formula  symmetry  system  functional  density of states within about 0.4 eV of the Fermi energy [states/eV per atom]
palladium germanide (Pd2Ge)  P31m  Bi_Ge (site 1 of 2), 1 out of 9  rev-vdW-DF2  0.220
Hf2NbFe4Ge4  Immm  no spin  BEEF-vdW  0.967